With PBE+D3(BJ), we obtain for an atomically thin sheet of monoclinic ordered BiSbSe1.5S0.5Te (space group Pm) (1 layer thick) an energy of cleavage of 0.40 J/m^2.
With MACE-MPA-0+D3(BJ) (machine-learned potential), we obtain for a sheet of Ge2CO2 (space group I-4m2) (4 layers) an energy of cleavage of 0.79 J/m^2.
Calculations on an atomically thin sheet of orthorhombic ordered WS1.5Te0.5 (space group Pmc21) (1 layer thick) with PBE+D3(BJ) yield an energy of cleavage of 0.58 J/m^2.
Calculations on an atomically thin sheet of hexagonal ordered In0.5Ga0.5Te (space group P63mc) (1 layer thick) with PET-OMat-S+D3(BJ) (machine-learned potential) yield an energy of cleavage of 0.31 J/m^2.
Calculations on an atomically thin sheet of monoclinic ordered BiSbSe0.5Te2.5 (space group Cm) (1 layer thick) with SevenNet-l3i5+D3(BJ) (machine-learned potential) yield an energy of cleavage of 0.43 J/m^2.
Calculations on an atomically thin sheet of bulk Janus 3R-MoSSe (1 layer thick) with PET-MAD-S 1.6+D3(BJ) (machine-learned potential) yield an energy of cleavage of 0.46 J/m^2.
Calculations on an atomically thin sheet of monoclinic Ge5 P6 Si1 (space group Cm) (2 ML) with PBE+D3(BJ) yield an energy of cleavage of 0.50 J/m^2.
Calculations on an atomically thin sheet of α-stannous oxide (space group P4/nmm) (1 layer thick) with DFT-LDA yield an energy of cleavage of 0.59 J/m^2.
With PBE+D3(BJ), we obtain for a sheet of Ga2TeSe (space group R3m) (2 layers) an energy of cleavage of 0.33 J/m^2.
With rev-vdW-DF2, we obtain for a sheet of CuSnS2 (space group P4mm) (2 layers) (remark: doubtful) an energy of cleavage of 0.64 J/m^2.
Calculations on an atomically thin sheet of monoclinic As1 P1 S3 (space group P21/c) (1 layer thick) with PBE+D3(BJ) yield an energy of cleavage of 0.33 J/m^2.
Calculations on an atomically thin sheet of monoclinic Mo1 S6 Ta1 W1 (space group Cm) (1 layer thick) with PBE+D3(BJ) yield an energy of cleavage of 0.59 J/m^2.
Calculations on an atomically thin sheet of monoclinic ordered Hf0.5Zr0.5SnS4 (space group Pm) (2 ML) with PBE+D3(BJ) yield an energy of cleavage of 0.37 J/m^2.
Calculations on an atomically thin sheet of orthorhombic ordered Sn0.5Ge0.5Se0.5Te0.5 (space group Pmc21) (1 layer thick) with rev-vdW-DF2 (remark: doubtful) yield an energy of cleavage of 0.48 J/m^2.
With PBEsol+D3(BJ), we obtain for a sheet of CdI2-type MgBr2 (space group P-3m1) (1 layer) an energy of cleavage of 0.39 J/m^2.
With MACE-MPA-0+D3(BJ) (machine-learned potential), we obtain for an atomically thin sheet of monoclinic S1 Se1 Sn1 (space group P2/m) (2 ML) an energy of cleavage of 0.36 J/m^2.